Simulation summary

HSE06 gives Au2GaTa2Se4 (P3m1) a size of the largest magnetic moment inside any tantalum atomic sphere of 0.41 Bohr magnetons.
HSE06 gives rhombohedral indium uranium bromide (InUBr6) (No. 148) a size of the largest magnetic moment inside any uranium atomic sphere of 1.20 Bohr magnetons.
HSE06 gives triclinic silver copper cadmium fluoride (AgCuCd2F8) (No. 2) a size of the largest magnetic moment inside any copper atomic sphere of 0.81 Bohr magnetons and a size of the largest magnetic moment inside any silver atomic sphere of 0.63 Bohr magnetons.
HSE06 predicts that brownmillerite-type FeMnCa2O5 has a size of the largest magnetic moment inside any iron atomic sphere of 3.72 Bohr magnetons, a size of the largest magnetic moment inside any manganese atomic sphere of 3.23 Bohr magnetons and a size of the largest magnetic moment inside any oxygen atomic sphere of 0.14 Bohr magnetons.
HSE06 gives YScI4 (P2/m) a size of the largest magnetic moment inside any scandium atomic sphere of 0.66 Bohr magnetons.
HSE06 gives monoclinic silver manganese bromide (AgMnBr4) (No. 12) a size of the largest magnetic moment inside any manganese atomic sphere of 4.49 Bohr magnetons, a size of the largest magnetic moment inside any silver atomic sphere of 0.28 Bohr magnetons and a size of the largest magnetic moment inside any bromine atomic sphere of 0.21 Bohr magnetons.
HSE06 gives triclinic calcium cobalt aluminum oxide (Ca2CoAlO5) (No. 1) a size of the largest magnetic moment inside any cobalt atomic sphere of 2.98 Bohr magnetons and a size of the largest magnetic moment inside any oxygen atomic sphere of 0.15 Bohr magnetons.
HSE06 gives HoCrO4 (I4122) (remark: 4f moments left out) a size of the largest magnetic moment inside any chromium atomic sphere of 0.79 Bohr magnetons.